At the Tersoff (force field) level, Ge3Si5 [Amm2] shows a unit cell volume of 335.3 Å³ and a number of formula units Z of 2.
According to PET-OMat-S (machine-learned potential), Bi3Sb [Cm] has a unit cell volume (Z = 2) of 285.0 Å³.
According to DFT-PBEsol, CuAgPdO4 [Imma] has a unit cell volume of 326.6 Å³ and a number of formula units Z of 4.
At the DFT-r2SCAN level, K3WN3 [C2/m] shows a unit cell volume of 569.0 Å³ and a number of formula units Z of 4.
At the DFT-r2SCAN level, RhNi2Ge [P4/mmm] shows a unit cell volume (4 atoms) of 48.48 Å³ and a volume per atom of 12.12 Å³.
At the DFT-PBEsol level, Cu2SrSiS4 [P-42c] shows a unit cell volume of 329.7 Å³ and a number of atoms in the cell of 16.
According to DFT-r2SCAN, Cd4SSeTe2 [Pm] has a unit cell volume of 248.0 Å³, a number of atoms in the cell of 8 and a volume per atom of 31.00 Å³.
According to DFT-PBEsol, CdHgMgS3 [P3m1] has a unit cell volume (6 atoms) of 145.5 Å³ and a volume per atom of 24.25 Å³.